Simulation summary

HSE06 hybrid DFT run on Pt2CeGe2 [#129] finished: calculated bandgap energy = 0.00 eV
HSE06 hybrid DFT run on MgZrTe2 [P63/mmc], at 1 GPa finished: calculated bandgap energy = 0.50 eV
HSE06 hybrid DFT run on CuRbSe [#194] finished: calculated bandgap energy = 1.23 eV
r2SCAN+rVV10 run on AlMg3Sr4 [#123], (110) slab, 5.7 Å thick finished: calculated bandgap energy = 0.00 eV
HSE06 hybrid DFT run on BiPd6Sc [#123] finished: calculated bandgap energy = 0.00 eV
DFT (PBEsol) run on Al2In2BP5 [#8] finished: calculated bandgap energy = 0.56 eV
HSE06 with spin-orbit coupling run on ZnCdHg2S4 [#121] finished: calculated bandgap energy = 1.40 eV
HSE06 hybrid DFT run on WLiRbO4 [#159] finished: calculated bandgap energy = 6.22 eV
r2SCAN+rVV10 run on PtK2Cl3F [#38] finished: calculated bandgap energy = 1.98 eV
HSE06 hybrid DFT run on OsNaRbO4 [#82] finished: calculated bandgap energy = 2.59 eV
MS1 run on La2Pd4InAl [P-3m1], (10-10) surface, 3.9 Å film finished: calculated bandgap energy = 0.00 eV
HSE06 hybrid DFT run on Sr2ZrOsO6 [C2/m] finished: calculated bandgap energy = 0.42 eV
HSE06 hybrid DFT run on Rb3Ce2NdSe6 [C2/m] (remark: 4f levels left out) finished: calculated bandgap energy = 2.91 eV
HSE06 hybrid DFT run on Au2AsBi [#122] finished: calculated bandgap energy = 0.00 eV
r2SCAN meta-GGA run on GeBi2Se4 [#166], external pressure of 0.5 GPa finished: calculated bandgap energy = 0.64 eV
optB88-vdW run on Au2Ca [#74] finished: calculated bandgap energy = 0.00 eV
HSE06 hybrid DFT run on RbBiMnCl6 [P-31c] finished: calculated bandgap energy = 4.77 eV
DFT-LDA run on Nb3W3Ga2 [R32] finished: calculated bandgap energy = 0.00 eV
HSE06 hybrid DFT run on Cu2CoSnSe4 [I-4] finished: calculated bandgap energy = 1.08 eV
HSE06 hybrid DFT run on Ca2YZn3 [P4/mmm] finished: calculated bandgap energy = 0.00 eV
r2SCAN+rVV10 run on ZrP2O7 [Pnnm] finished: calculated bandgap energy = 4.91 eV
MS0 run on Ag8ScZr [#83] finished: calculated bandgap energy = 0.00 eV
HSE06 hybrid DFT run on Er2SmRb3S6 [#12] (remark: 4f levels left out) finished: calculated bandgap energy = 3.19 eV
HSE06 hybrid DFT run on AlGaS2Se [Cm] finished: calculated bandgap energy = 2.08 eV
DD-r2SCANH with spin-orbit coupling run on NbZrO4F [#9] finished: calculated bandgap energy = 5.40 eV
DFT (PBEsol) run on PdCr4 [#69], lattice fixed to that of V4Pd finished: calculated bandgap energy = 0.00 eV
GW (G₀W₀@PBEsol) run on Ti2S3Se [#12], lattice fixed to that of Zr2S3Se finished: calculated bandgap energy = 1.31 eV
HSE06 hybrid DFT run on Cd2Rb2TeO6 [#12] finished: calculated bandgap energy = 3.31 eV
DD-r2SCANH run on Al2Se5 [#12], -3% axial strain along [010] at fixed cross-section (remark: doubtful: the step to a band edge, which was taken from another method's bands, may not hold here) finished: calculated bandgap energy = 2.39 eV
r2SCAN+U run on Ruddlesden-Popper Mn2Gd2BaO7 [#136] finished: calculated bandgap energy = 0.00 eV
HSE06 hybrid DFT run on RbNi(SO3)2 [R-3] finished: calculated bandgap energy = 0.00 eV
DD-RSH-CAM+SOC run on AgYSe2 [#10], lattice fixed to that of YAgS2 finished: calculated bandgap energy = 2.02 eV